Calculated properties

rhombohedral KScO₂ in R3̄m by DFT-PBEsol => min. optical phonon freq. at Γ (imag. as negative) 127.0 1/cm, mean coefficient of linear thermal expansion at room temperature 12.64 ppm/°C, linear thermal expansion coefficient perpendicular to the c axis at room temperature 11.36 ppm/°C, linear expansion coefficient α∥c at room temperature 15.19 ppm/°C, Grüneisen parameter at room temperature 1.586, heat capacity at constant pressure (300 K) 84.20 J/(mol K)
BaPtIn in P4/nmm by PET-MAD, harmonic (on a structure that the potential relaxed and DFT didn't) => ω_upper/ω_lower of the lowest phonon gap (MLIP, 1 if none) 1, zero-point energy from a machine-learned potential 16.9 meV per atom, S_vib (298 K, MLIP) 144.6 J/(mol K), harmonic vibrational heat capacity at T = 298 K using a machine-learning force field (MLFF) 73.5 J/(mol K)
RbZr2N3 in I4/mmm by PBEsol, harmonic => ratio of upper to lower edge frequency of the lowest phonon band gap (PBEsol, 1 if no gap) 1.08, ZPE (PBEsol) 60.1 meV per atom, vibrational contribution to the entropy at T = 298 K from DFT-PBEsol 131.4 J/(mol K), harmonic lattice specific heat at 298 K computed with the PBEsol functional 119.4 J/(mol K)
tetragonal LaRu₂In₂B in P4/mmm by a learned potential, harmonic, on a structure that the potential relaxed and DFT didn't => ω_upper/ω_lower of the lowest phonon gap (MLIP, 1 if none) 1.16, zero-point energy from a machine-learned potential 38.3 meV per atom, S_vib (298 K, MLIP) 190.2 J/(mol K)
AlI3 in P21/c by a learned potential, harmonic, at constant volume, on a structure that the potential relaxed and DFT didn't => harmonic vibrational heat capacity at T = 298 K using a machine-learning force field (MLFF) 94.0 J/(mol K); vs experiment: heat capacity 98.7 J/(mol K) (single crystal, 298 K)
hexagonal SrZn₅ in P6/mmm by PET-OMAD-S (machine-learned potential) => min. optical phonon freq. at Γ (imag. as negative) 91.50 1/cm, mean coefficient of linear thermal expansion at room temperature 22.86 ppm/°C, linear thermal expansion coefficient perpendicular to the c axis at room temperature 26.40 ppm/°C, linear expansion coefficient α∥c at room temperature 15.79 ppm/°C, Grüneisen parameter at room temperature 1.897, heat capacity at constant pressure (300 K) 150.60 J/(mol K)
cubic Zr₃Pt₃Sb₄ in I4̄3d, element: Sb by a learned potential, harmonic, on a structure that the potential relaxed and DFT didn't => ω_upper/ω_lower of the lowest phonon gap (MLIP, 1 if none) 1.13, zero-point energy from a machine-learned potential 25.9 meV per atom, S_vib (298 K, MLIP) 373 J/(mol K), Sb phonon band center (MLIP) 148 1/cm, 1D u_rms (Sb, 298 K, ML potential) 0.071 Å
tetragonal NaInS₂ in I4̄2d by r2SCAN, quasi-harmonic to first order, at constant pressure => constant-pressure heat capacity Cp at room temperature computed with the r2SCAN functional 92.4 J/(mol K)
cubic ordered BaHf₀.₅Ti₀.₅O₃ in Fm3̄m by r2SCAN, harmonic => upper-to-lower edge frequency ratio of the lowest phonon band gap (r2SCAN, 1 if no gap) 1.34, zero-point energy (ZPE) calculated with r2SCAN 55.1 meV per atom, r2SCAN phonon entropy Sph(298 K) 116.5 J/(mol K)
hexagonal BeTiSi in P6₃/mmc by DFT-PBEsol => min. optical phonon freq. at Γ (imag. as negative) 249.6 1/cm, mean coefficient of linear thermal expansion at room temperature 7.562 ppm/°C, Grüneisen parameter at room temperature 1.227, heat capacity at constant pressure (300 K) 58.05 J/(mol K), entropy at 298.15 K 51.63 J/(mol K)
NbNiB in Pnma by a learned potential, quasi-harmonic to first order, at constant pressure, on a structure that the potential relaxed and DFT didn't => heat capacity at constant pressure at 300 K by a learned potential 61.5 J/(mol K)
tetragonal Ti₂Ir₂SnAs in P4̄m2, element: Sn by a learned potential, harmonic, on a structure that the potential relaxed and DFT didn't => ω_upper/ω_lower of the lowest phonon gap (MLIP, 1 if none) 1, zero-point energy from a machine-learned potential 32.4 meV per atom, S_vib (298 K, MLIP) 193.8 J/(mol K), Sn phonon band center (MLIP) 159 1/cm, 1D u_rms (Sn, 298 K, ML potential) 0.070 Å
PbSnTe2 in R-3m by PET-OMAD-S (machine-learned potential) => entropy at 298.15 K 211.60 J/(mol K)
cubic LuYCo₄ in F4̄3m by PBEsol, quasi-harmonic to first order, at constant pressure, with the electrons' part, if any => isobaric heat capacity Cp at room temperature (PBEsol) 150.0 J/(mol K)
Zr5BSb3 in P63/mcm by PET-MAD, by thermodynamic integration => melting temperature from a universal interatomic potential 2311 K, heat of fusion by a universal potential 349.2 kJ/mol, relative volume change upon melting from a universal machine-learning interatomic potential 11.0 %
MnO in P63/mmc by PET-OMat, quasi-harmonic to first order, at constant pressure (on a structure that the potential relaxed and DFT didn't) => heat capacity at constant pressure at 300 K by a learned potential 44.4 J/(mol K); vs experiment: MnO (manganosite, Fm-3m): heat capacity 45.44 J/(mol K) (298 K)
AlB2-type HfB₂ by DFT-PBEsol => mean coefficient of linear thermal expansion at room temperature 4.682 ppm/°C, Grüneisen parameter at room temperature 1.364, heat capacity at constant pressure (300 K) 48.30 J/(mol K), entropy at 298.15 K 41.34 J/(mol K); vs experiment: linear thermal expansion coefficient 5.3 10⁻⁶/K (hexagonal, ceramic, 293 to 1273 K), heat capacity 11.89 cal/(mol K) (293 K), standard entropy 10.2 cal/(mol K) (298 K)
tetragonal Ta₂N₃ in P4̄m2 by r2SCAN, harmonic, at constant volume => constant-volume heat capacity at 298 K (r2SCAN, harmonic approximation) 87.5 J/(mol K)
rhombohedral Li₇Mn₂O₆F₃ in R3̄ by harmonic phonons (r2SCAN+U, with PBEsol+U's Born charges) => mean phonon wavenumber at the r²SCAN+U level 390 1/cm, maximum phonon frequency (r2SCAN+U) 729 1/cm, zero-point vibrational energy (ZPVE) calculated with r2SCAN+U 72.5 meV per atom, r2SCAN+U harmonic constant-volume heat capacity at 298 K 333 J/(mol K)
GdRuH3 in Pm-3m, element: H by a learned potential, harmonic, at constant volume, on a structure that the potential relaxed and DFT didn't => harmonic vibrational heat capacity at T = 298 K using a machine-learning force field (MLFF) 73.0 J/(mol K)
rhombohedral K₄Cu₃Sn₂₀ in R3, element: K by a learned potential, harmonic, on a structure that the potential relaxed and DFT didn't => ω_upper/ω_lower of the lowest phonon gap (MLIP, 1 if none) 1.05, zero-point energy from a machine-learned potential 19.6 meV per atom, S_vib (298 K, MLIP) 1261 J/(mol K), K phonon band center (MLIP) 72 1/cm, 1D u_rms (K, 298 K, ML potential) 0.235 Å
hexagonal Li₅Hg₃ in P6₃/mcm by a learned potential, harmonic, on a structure that the potential relaxed and DFT didn't => ω_upper/ω_lower of the lowest phonon gap (MLIP, 1 if none) 2.98, zero-point energy from a machine-learned potential 35.7 meV per atom, S_vib (298 K, MLIP) 289.6 J/(mol K)
YMg2In in P4/mmm by r2SCAN, harmonic => upper-to-lower edge frequency ratio of the lowest phonon band gap (r2SCAN, 1 if no gap) 1, zero-point energy (ZPE) calculated with r2SCAN 27.6 meV per atom, r2SCAN phonon entropy Sph(298 K) 144.4 J/(mol K)
B1 CdO by DFT (LDA) => mean coefficient of linear thermal expansion at room temperature 11.67 ppm/°C, Grüneisen parameter at room temperature 1.943, heat capacity at constant pressure (300 K) 45.34 J/(mol K), entropy at 298.15 K 55.76 J/(mol K); vs experiment: linear thermal expansion coefficient 13.4 10⁻⁶/K (NaCl type, mean coefficient on heating, labelled alpha-1000), heat capacity 43.43 J/(mol K), standard entropy 54.8 J/(mol K) (monteponite, 298.15 K)
rhombohedral ordered RbO₃I₀.₅Br₀.₅ in R3m by DFT-PBEsol => direction-averaged optical dielectric constant 3.389, mean coefficient of linear thermal expansion at room temperature 48.58 ppm/°C, Grüneisen parameter at room temperature 1.668, heat capacity at constant pressure (300 K) 110.50 J/(mol K), entropy at 298.15 K 158.35 J/(mol K), direction-averaged n(0) 1.841
RhPt3 in Pm-3m by PET-OMAD-S (machine-learned potential) => mean coefficient of linear thermal expansion at room temperature 8.202 ppm/°C, Grüneisen parameter at room temperature 2.453, heat capacity at constant pressure (300 K) 97.64 J/(mol K), entropy at 298.15 K 148.24 J/(mol K)
hexagonal CaPd₅ in P6/mmm by DFT-PBEsol => min. optical phonon freq. at Γ (imag. as negative) 53.13 1/cm, mean coefficient of linear thermal expansion at room temperature 10.02 ppm/°C, Grüneisen parameter at room temperature 1.767, heat capacity at constant pressure (300 K) 148.92 J/(mol K), entropy at 298.15 K 230.40 J/(mol K)
CsCl-type IrGa by DFT-PBEsol => mean coefficient of linear thermal expansion at room temperature 9.590 ppm/°C, Grüneisen parameter at room temperature 2.478, heat capacity at constant pressure (300 K) 48.46 J/(mol K), entropy at 298.15 K 69.80 J/(mol K)
hexagonal ZrAl in P6̄m2 by PBEsol, harmonic, at constant volume => harmonic lattice specific heat at 298 K computed with the PBEsol functional 45.6 J/(mol K)
cubic Au₂InSn₃ in Pn3̄m by r2SCAN, harmonic, at constant volume => constant-volume heat capacity at 298 K (r2SCAN, harmonic approximation) 147.0 J/(mol K)
SrRhGa in P4/nmm by PBEsol, harmonic, at constant volume => harmonic lattice specific heat at 298 K computed with the PBEsol functional 71.7 J/(mol K)
cubic Sc₃In by PET-OMAD-S (machine-learned potential) => min. optical phonon freq. at Γ (imag. as negative) 144.8 1/cm, mean coefficient of linear thermal expansion at room temperature 21.20 ppm/°C, Grüneisen parameter at room temperature 2.081, heat capacity at constant pressure (300 K) 99.20 J/(mol K), entropy at 298.15 K 140.68 J/(mol K)